Ga5P3Se3 (space group Pmm2), T = 300 K
functional: DFT-r2SCAN
phononic part of the thermal conductivity: 12 W/m-K
isotope-pure lattice thermal conductivity (LTC): 13 W/m-K
κ_lat (grain size 100 nm): 6.0 W/m-K
thermal diffusivity α (lattice only): 7.3 mm²/s
ρc_v: 1.67 MJ/(m³ K)
heat-capacity-weighted relative anharmonic linewidth (% of phonon frequency): 0.77

SnS2 (space group R-3m), T = 600 K
functional: r2SCAN+rVV10
κ_L along a: 6.9 W/m-K
lattice thermal conductivity along the b axis: 6.9 W/m-K
lattice thermal conductivity along the c axis: 0.91 W/m-K